B1 scandium monophosphide was studied in PET-OMAD-S (machine-learned potential), where its cell volume V equals 144.4 Å³, its number of atoms in the cell equals 8 and its volume per atom equals 18.05 Å³.

CSe2 (space group P-3m1) was studied in optB88-vdW, where its cell volume V equals 53.79 Å³ and its number of atoms in the cell equals 3.

gamma-Al<sub>4</sub>Cu<sub>9</sub> was studied in r2SCAN meta-GGA, where its cell volume V equals 641.2 Å³ and its number of formula units Z equals 4.

Within r2SCAN meta-GGA, tetragonal ZrRa<sub>2</sub>Si<sub>2</sub>O<sub>8</sub> (space group P4bm) is found to have a cell volume V of 414.2 Å³ and a number of formula units Z of 2.